First-principles data

Sb$_2$Te$_3$ in R$\bar{3}$m | DFT (LDA) | cell volume V (hexagonal axes): 464.8 Å³ | number of formula units Z: 3